Simulation summary

With GGA-PBEsol, we obtain for a (001) film of CaMgS2 (about 8 Å thick (on the ordered crystal's own axes), with Cd for the outermost Mg) a conduction band minimum below the vacuum level of 2.97 eV.
Calculations on the (10-11) surface plane of SrMgCoF6 [#163] (outermost layer F, subsurface F and Co, from the bulk band edges) with r2SCAN+U yield a conduction band minimum below the vacuum level of 2.25 eV.
With r²SCAN, we obtain for the (102) surface plane of dibarium trisilicate [#14] (outermost layer Ba, subsurface O and O, from the bulk band edges) a conduction band minimum below the vacuum level of -0.89 eV.
Calculations on the (101) surface plane of AgCuInGaTe4 [#82] (outermost layer Ag, subsurface Te, from the bulk band edges) with r2SCAN+rVV10 yield a conduction band minimum below the vacuum level of 4.30 eV.
Calculations on a Ti-for-Hf substitution (Ti_Hf) (next to 2 S and 4 Se) in a sheet of Hf2Zr3S7Se3 (on 1 of 4 sublattice sites) with vdW-DF-C09 yield a conduction band minimum below the vacuum level of 5.41 eV.
With HSE, we obtain for the (001) surface plane of CdZn3Se4 [#115] (outermost layer half a plane of Zn, subsurface Se and Cd, from the bulk band edges) a conduction band minimum below the vacuum level of 3.76 eV.
Calculations on the (11-22) surface plane of BaZn(BO3)F [#174] (outermost layer O, subsurface BaZnBF, from the bulk band edges) with HSE yield a conduction band minimum below the vacuum level of 1.48 eV.
Calculations on the (110) surface of zinc-blende CdSe [F-43m] (10.8 Å film) with DFT-LDA yield a conduction band minimum below the vacuum level of 4.81 eV. Experimentally, CdSe (hexagonal, P63mc) has a surface electron affinity of 4.95 eV.
With MS-PBEl, we obtain for a (10-10) film of Li3LaAs2 (about 11 Å thick, with Ag for the outermost Li) a conduction band minimum below the vacuum level of 4.37 eV.
Calculations on the (10-10) surface plane of lead selenide [#194] (slab thickness = 7.3 Å) with HSE12+SOC yield a conduction band minimum below the vacuum level of 4.18 eV. In the lab, PbSe (Fm-3m) shows a surface electron affinity of 4.2 eV.
Calculations on the (001) surface plane of δ-yttrium sulfide (outermost layer S, subsurface Y, from the bulk band edges) with HSE yield a conduction band minimum below the vacuum level of 3.43 eV.
Calculations on the (211) surface plane of Cu2InO4 [#88] (outermost layer O, subsurface O and InO, from the bulk band edges) with HSE yield a conduction band minimum below the vacuum level of 5.00 eV.
With HSE, we obtain for the (101) surface of C3H4KN3OS3 [P-1] (ending in KH over 2 O, S, H and KC6H6N5S2, from the bulk band edges) a conduction band minimum below the vacuum level of 2.90 eV.
Calculations on the (100) surface plane of GeSc2Te4 [#119] (slab thickness = 5.8 Å) with DFT-LDA yield a conduction band minimum below the vacuum level of 4.50 eV.
With r²SCAN, we obtain for the (10-10) surface plane of wurtzite beryllium telluride [#186] (outermost layer BeTe, subsurface BeTe, from the bulk band edges) a conduction band minimum below the vacuum level of 2.76 eV.
Calculations on the (010) surface of LiSm2OsO6 [P21/c] (ending in O over O, from the bulk band edges) with HSE (remark: 4f levels left out) yield a conduction band minimum below the vacuum level of 3.88 eV.
Calculations on the (010) surface plane of In3AsSe2S [#31] (outermost layer In, subsurface Se, from the bulk band edges) with HSE yield a conduction band minimum below the vacuum level of 5.34 eV.
With r²SCAN, we obtain for the (102) surface plane of CaNb2O4 [#57] (outermost layer 2 Nb, subsurface Ca, from the bulk band edges) a conduction band minimum below the vacuum level of 2.39 eV.
With r²SCAN, we obtain for the (10-11) surface of Ba2SrO3 [P-3m1] (ending in half a plane of Ba over O and Sr, from the bulk band edges) a conduction band minimum below the vacuum level of 0.36 eV.
With HSE, we obtain for the (100) surface plane of strontium titanate [#99] (outermost layer SrO, subsurface TiO2, from the bulk band edges) a conduction band minimum below the vacuum level of 0.99 eV. In experiments on SrTiO3 (Pm-3m), the surface electron affinity is 3.9 eV.
Calculations on the (001) surface plane of TiTaO4 [#14] (slab thickness = 10.1 Å) with r²SCAN yield a conduction band minimum below the vacuum level of 3.96 eV.
Calculations on the (0001) surface plane of NaBaPdH3 [#194] (outermost layer half a plane of Na, subsurface BaPdH3, from the bulk band edges) with HSE yield a conduction band minimum below the vacuum level of 0.63 eV.
With TM, we obtain for the (010) surface plane of Cs2Al2P2S [#12] (slab thickness = 9.9 Å) a conduction band minimum below the vacuum level of 1.91 eV.
With HSE, we obtain for the (10-14) surface plane of TlTmSe2 [#166] (outermost layer Se, subsurface TlTm, from the bulk band edges) (remark: 4f levels left out) a conduction band minimum below the vacuum level of 2.67 eV.
Calculations on the (010) surface plane of double perovskite La2ZnIrO6 (outermost layer half a plane of O, subsurface half a plane of O, La, O, ZnIr, O, La, 2 O, 2 O and La, from the bulk band edges) with HSE yield a conduction band minimum below the vacuum level of 3.52 eV.
Calculations on the (100) surface plane of Ag2SbBS4 [#31] (outermost layer half a plane of Ag, subsurface S, SbBS2, S, 2 Ag and S, from the bulk band edges) with HSE yield a conduction band minimum below the vacuum level of 4.53 eV.
With HSE, we obtain for the (010) surface of Li2Ti6O13 [C2/m] (ending in Li2Ti6O13 over Li2Ti6O13, from the bulk band edges) a conduction band minimum below the vacuum level of 3.36 eV.
Calculations on the (110) surface plane of KMnHP3O10 [#15] (outermost layer half a plane of MnH, subsurface K, from the bulk band edges) with r2SCAN+U yield a conduction band minimum below the vacuum level of 5.39 eV.
Calculations on the (010) surface plane of CsNa2H3 [#71] (slab thickness = 9.5 Å) with GGA-PBEsol yield a conduction band minimum below the vacuum level of 0.80 eV.
With r²SCAN, we obtain for the (10-11) surface of ZnIrF6 [R-3] (ending in half a plane of Zn over F, from the bulk band edges) a conduction band minimum below the vacuum level of 6.99 eV.
Calculations on the (001) surface plane of Pb2SeTe [#141] (slab thickness = 9.4 Å) with HISS yield a conduction band minimum below the vacuum level of 3.95 eV.
Calculations on the (100) surface plane of SrTeF6 [#12] (slab thickness = 8.9 Å) with DFT-LDA yield a conduction band minimum below the vacuum level of 2.86 eV.